We ran MS1 on C6H4F4Br2P2 (P-1) (at 4.5 GPa) and found that its theoretical band gap is 2.57 eV. When GeSSe (I2_12_12_1) is calculated with DFT-LDA (remark: doubtful: it relaxed to a cell whose proportions differ from the given one's by over 8%), the theoretical band gap is 1.28 eV.